Computed values

compound; space group; theory; remark; magnetic moment [μB/formula unit]
O8SnTi3; P2; r2SCAN+rVV10; -; 0.00
FeMnO6Y2; P21/c; HSEsol; the magnetic order is undecided; 1.0
ClO4PU; Cmcm; r2SCAN+U; -; 2.00
CoSb2Sr; P21/m; r2SCAN+rVV10; -; 0.00
BCoV; P-62m; r2SCAN; -; 1.61
Bi3NaSn; P21/m; r2SCAN; -; 0.00
ScGaO3; P63/mmc; HSE06; -; 0.00
Hf3Zr2MnGaSb2; Amm2; HSE06; another spin order may be lower; 3.73
HKMnO10P3; P-1; r2SCAN+U; -; 4.0
AgMnO4; I-42m; r2SCAN+rVV10; -; 0.00
Nb3Ru; Cmmm; r2SCAN; -; 0.00
Co4NiPt4; I4/mmm; PBEsol+SOC; -; 8.65
Rb2PbS3; C2/m; r2SCAN; -; 0.00
Sc5Pd2In4; Pbam; r2SCAN; -; 0.00
BaLiO6PrTe; F-43m; HSE03; "doubtful; another spin order may be lower"; 2.0
FeHf3; Pm-3n; r2SCAN+rVV10; not the ground state; 1.04
BCPSi; Pmn21; r2SCAN+rVV10; -; 0.00
CrF7Li2Zn; Ima2; r2SCAN; another spin order may be lower; 3.00
Li4Ge3Te6; C2; r2SCAN+rVV10; -; 0.00
BBeCZr; P-3m1; r2SCAN; -; 0.00
DyMo6S8; R-3; r2SCAN; 4f moments left out; 0.00
Cs2Po; Pnma; r2SCAN+rVV10; -; 0.00
AlCo2Pd5S2; I4/mmm; r2SCAN; -; 3.14
La2Mn2O5; Pbam; PBEsol; another spin order may be lower; 6.85
Sr2ZrMnO6; P4/mmm; PBEsol; not the ground state; 2.98
Al6Cr3Ga3Si; P63/mmc; PBE; -; 0.01
BeNaSi; P4/nmm; r2SCAN; -; 0.00
S6Ti2W; P-31m; PBEsol+SOC; another spin order may be lower; 1.17
CuRbTe; P63/mmc; r2SCAN; -; 0.00
Fe2O7Ti2; C2/c; r2SCAN+U; -; 0.00
BCo35NO35; Pm; r2SCAN+U; -; 0.00
Ga8NiSc2; P4/mmm; r2SCAN; -; 0.00